Computed values

tetragonal Cu3SiTe4 [No. 121] was studied in PET-OMat-S (machine-learned potential), where its cell volume (Z = 2) equals 418.7 Å³.
monoclinic Ti2VSe6 (titanium vanadium selenide) [No. 12] was studied in r2SCAN+D3(BJ), where its cell volume V equals 394.0 Å³ and its number of atoms in the cell equals 18.
rhombohedral ordered In0.4Ga0.6As0.6Sb0.4 [No. 160] was studied in MACE-MPA-0 (machine-learned potential), where its cell volume V (hexagonal axes, 30 atoms) equals 858.8 Å³.
Within DFT (r2SCAN), rhombohedral Ba4CeIr2O12 (barium cerium iridium oxide) [No. 166] is found to have a unit cell volume (hexagonal axes) of 844.2 Å³, a number of formula units Z of 3 and a volume per atom of 14.81 Å³.
Within DFT (r2SCAN), spinel CdAl2O4 [Fd-3m] is found to have a unit cell volume (Z = 8) of 586.3 Å³.
Within DFT (PBEsol), rhombohedral MoGaO2 (molybdenum gallium oxide) [No. 166] is found to have a unit cell volume (hexagonal axes) of 136.0 Å³ and a number of formula units Z of 3.
Within r2SCAN+rVV10, SrCaIBr3 [Pc] is found to have a unit cell volume of 402.1 Å³, a number of formula units Z of 2 and a volume per atom of 33.51 Å³.
Within DFT-LDA, HgMgS2 [P63mc] is found to have a cell volume V of 190.2 Å³ and a number of formula units Z of 2.
tetragonal intermetallic TiMoCo3Pt3 [No. 115] was studied in DFT (PBEsol), where its unit cell volume (8 atoms) equals 106.3 Å³.
Within DFT (PBE), monoclinic Fe4GeSi4 [No. 11] is found to have a volume of the unit cell of 228.2 Å³ and a number of atoms in the cell of 18.
rhombohedral RbGa6Ge (rubidium gallium germanide) [No. 166] was studied in r2SCAN+rVV10, where its volume of the unit cell (hexagonal axes, 48 atoms) equals 1084 Å³.
Within DFT (r2SCAN), tetragonal intermetallic YHf7TaAl3 [No. 99] is found to have a volume of the conventional unit cell (Z = 1) of 246.2 Å³.
orthorhombic PbSi2O5 [No. 52] was studied in hybrid DFT (HSE06), where its cell volume V equals 464.6 Å³, its number of formula units Z equals 4 and its volume per atom equals 14.52 Å³.
Within RPBE, lillianite Pb3Bi2S6 (remark: it relaxed far from the starting structure) is found to have a volume of the unit cell of 1238 Å³ and a number of formula units Z of 4.
monoclinic intermetallic Sr4Pd2Al3 [No. 12] was studied in DFT (r2SCAN), where its unit cell volume equals 511.7 Å³ and its number of formula units Z equals 2.
Within DFT (PBEsol), tetragonal Cu2Ge (copper germanide) [No. 129] is found to have a unit cell volume of 80.81 Å³, a number of atoms in the cell of 6 and a volume per atom of 13.47 Å³.
Within r2SCANh, monoclinic Ba6SrCuSn8O24 [No. 8] is found to have a cell volume of 1108 Å³ and a number of atoms in the cell of 80.
Within vdW-DF-cx, trigonal SrV2PdSe8 (strontium vanadium palladium selenide) [No. 147] is found to have a unit cell volume (12 atoms) of 295.0 Å³.
Within vdW-DF, orthorhombic CdHg3Te4 (cadmium mercury telluride) [No. 38] is found to have a unit cell volume of 630.8 Å³ and a number of formula units Z of 2.
Within DFT (PBEsol), monoclinic intermetallic Ta5Pd [No. 12] is found to have a volume of the conventional unit cell of 205.9 Å³ and a number of atoms in the cell of 12.
Within DFT-LDA, Laves phase CsBi2 is found to have a conventional cell volume of 860.4 Å³, a number of atoms in the cell of 24 and a volume per atom of 35.85 Å³.
Within DFT (PBE), tetragonal CGeSi14 [No. 111] is found to have a unit cell volume of 305.2 Å³ and a number of formula units Z of 1.
Within DFT (PBEsol), rhombohedral BaHfP2 (barium hafnium phosphide) [No. 166] is found to have a cell volume V (hexagonal axes) of 282.3 Å³ and a number of formula units Z of 3.
Within DFT (PBE), orthorhombic V2H (vanadium hydride) [No. 21] is found to have a volume of the unit cell (Z = 2) of 59.11 Å³.
TlTeF5 [Pnma] was studied in r2SCAN+rVV10, where its volume of the conventional unit cell equals 466.5 Å³, its number of formula units Z equals 4 and its volume per atom equals 16.66 Å³.
monoclinic Ti2FeNi3O8 (titanium iron nickel oxide) [No. 12] was studied in DFT (PBEsol), where its volume of the unit cell (Z = 2) equals 284.8 Å³ and its volume per atom equals 10.17 Å³.
Within MACE-MPA-0 (machine-learned potential), V3Se3S [Cm] (remark: doubtful: it relaxed to a cell whose proportions differ from the given one's by over 8%) is found to have a cell volume of 246.9 Å³ and a number of atoms in the cell of 14.
orthorhombic intermetallic Ta4CoCuAl4 [No. 38] was studied in HSE12, where its unit-cell volume (20 atoms) equals 308.5 Å³.
monoclinic HfZrSn2O6 (hafnium zirconium tin oxide) [No. 14] was studied in r2SCAN+rVV10, where its volume of the unit cell equals 552.8 Å³ and its number of formula units Z equals 4.
monoclinic InGaSiO4 [No. 12] was studied in DFT (PBEsol), where its cell volume V (28 atoms) equals 402.4 Å³.
tetragonal Ag2CdGeSe4 [No. 82] was studied in DFT (r2SCAN), where its cell volume V equals 423.7 Å³ and its number of formula units Z equals 2.
Within GFN1-xTB (tight binding), rhombohedral Pb3ZnSe2Te2 [No. 166] is found to have a unit cell volume (hexagonal axes) of 646.7 Å³, a number of atoms in the cell of 24 and a volume per atom of 26.95 Å³.